Calculated properties

FeCuSn4 [#140]
functional: r2SCAN meta-GGA
Fe-site V_zz: 4.30 ×10²¹ V/m²
EFG asymmetry parameter η at the Fe site: 0.00
Cu-site V_zz: -2.09 ×10²¹ V/m²
EFG asymmetry parameter η at the Cu site: 0.00
magnitude of C_Q(Cu): 11.1 MHz
highest Cu NQR frequency: 5.57 MHz

Hg2OsF8 [#2]
functional: r2SCAN meta-GGA
Hg 5d orbital occupancy per atom: 9.9
occupied Hg 5d band center relative to the valence band maximum: -5.83 eV
Os 5d orbital occupancy per atom: 5.3
occupied Os 5d band center relative to the valence band maximum: -3.89 eV
F 2p orbital occupancy per atom: 5.6
occupied F 2p band center relative to the valence band maximum: -5.17 eV

Ca4Mg3H14 [#189]
functional: r2SCAN meta-GGA
net magnetization: 0.00 μB per atom

MgHf3N4 [#221]
functional: HSE12s
electronic density of states near the Fermi level (within about 0.2 eV): 0.128 states/eV per atom
arithmetic mean of the Voigt and Reuss shear moduli: 193.1 GPa
polycrystalline Young's modulus (Hill): 467.6 GPa
elastic tensor component C11: 536.7 GPa
elastic tensor component C12: 136.0 GPa
elastic tensor component C44: 188.4 GPa

CaLaRh4Ge4 [#123]
functional: r2SCAN meta-GGA
shortest Rh–Ge distance: 2.44 angstrom
shortest Ca–Ge distance: 3.22 angstrom
shortest La–Ge distance: 3.26 angstrom

argutite (GeO2), Ga on the Ge site
functional: HSE06 hybrid DFT
(0/-1) defect level above the top of the valence band: 0.23 eV
(0/-1) defect level below the bottom of the conduction band: 3.51 eV

Pnma PtSi(101) on P-62m CaAgAs(10-10)
functional: r2SCAN+rVV10
shortest nearest-neighbour distance across the interface: 2.49 angstrom
interface dipole: 1.41 eV

I-42d ZnGeP2(110)/F-43m AlP(110) heterojunction
functional: r2SCAN+rVV10
remark: not checked against measurements
valence band lineup (ZnGeP2 measured from AlP): 0.69 eV
conduction band lineup (ZnGeP2 measured from AlP): 0.21 eV